## Sr2MgB2O6 (C2/m, monoclinic), 600 K
r2SCAN results
κL ∥ a (within one 100 nm grain): 2.3 W m⁻¹ K⁻¹
intragranular κ_lat along the b axis (grain size 100 nm): 2.4 W m⁻¹ K⁻¹
lattice contribution to the thermal conductivity along c within one grain of size 100 nm: 1.8 W m⁻¹ K⁻¹